With r2SCAN, we obtain for cubic nickel gallium boride Ni₂₁Ga₂B₆ (space group Fm3̄m) (remark: the magnetic order is undecided) a max. atomic moment of 0.70 μ_B, a saturation magnetization of 0.08 T, a spin polarization ratio at the Fermi energy (absolute value) of 34 % and a min(E_non-FM) − E_FM of 14 meV per magnetic atom.
Calculations on amorphous Ge₄₉Se₃₉S₁₂ with r2SCAN with HSE06's shift (remark: a learned potential made the glass) yield a refractive index (1550 nm) of 3.475.
With r2SCAN+rVV10 with HSE06 band edges, we obtain for Sb₂Te₃ (0001) [R3̄m] on C (100) [Fd3̄m], fit 2 a VBM of the film relative to the substrate of 1.56 eV and a CBM of the film relative to the substrate of -3.53 eV.
Calculations on tetragonal ScFePt₂ intermetallic (space group P4/mmm) with r2SCAN (remark: metallic, and in good metals electrons carry most of the heat) yield a ratio of bulk to shear moduli (K/G) of 2.36, a longitudinal wave velocity of 4.56 km/s, a transverse sound velocity of 2.37 km/s, an average sound speed v_avg of 2.66 km/s, a Debye temperature of 318 K and a κ_min of 0.84 W/(m K).
With r2SCAN, we obtain for monoclinic Ba₂GeO₂S₂ (space group P2₁/m) an E_above_hull of 16 meV/atom, a cohesive energy per atom of 5.00 eV atom⁻¹ and a D_calc of 4.66 g/cm³.
With r2SCAN, we obtain for monoclinic yttrium bismuth oxide YBiO₄ (space group P2/c) (T = 300 K) a lattice thermal conductivity along the a axis within a single 100 nm grain of 3.0 W/(m K), a lattice thermal conductivity along the b axis within a single 100 nm grain of 2.2 W/(m K) and a phonon thermal conductivity in the c direction inside one 100 nm grain of 3.0 W/(m K).
Calculations on ZrPt6Cu (space group P4/mmm) with r2SCAN yield a cell length a of 3.961 angstrom, a cell length c of 7.840 angstrom, a D_calc of 17.89 g/cm³, a mean nearest-neighbour distance of 2.762 angstrom, a shortest Cu nearest-neighbour distance of 2.748 angstrom and a longest Cu bond length in the first coordination shell of 2.801 angstrom.
With r2SCAN, we obtain for orthorhombic titanium chromium germanide TiCrGe (space group Pnma) a volume dependence of the magnetic moment, ∂ln m/∂ln V of 1.91 and a B of 114 GPa.
Calculations on tetragonal GeS₂ (germanium disulfide) (space group P4₂/nmc) with rev-vdW-DF2 yield a D_calc of 3.39 g/cm³ and an energy above the lowest-energy combination of other phases of 22 meV/atom. In the lab, GeS2 (orthorhombic, Fdd2) shows a density of 2.94 g/cm³ (single crystal).
With r2SCAN, we obtain for tetragonal Hf₂PtAl₂ intermetallic (space group P4/mbm) a D(E_F) with spin-orbit interaction of 0.29 per eV per atom and an atomization energy per atom with SOC of 5.68 eV atom⁻¹.
With r2SCAN+rVV10 shifted to the HSE06 gap, we obtain for monoclinic cesium erbium yttrium sulfide Cs₃Er₂YS₆ (space group C2/m) a n(589 nm, E ⊥ ab) of 2.23, a refractive index for 589 nm light polarised parallel to the b-axis of 2.29 and an a-axis refractive index at 589 nm of 2.29.
With r2SCAN+DMFT at 600 K with a fixed double counting, we obtain for FeSi-type manganese monosilicide a magnetic-ion character at the poorer band edge in DMFT, set to 0 if gapless or if a wide band determines the gap of 0.00 %.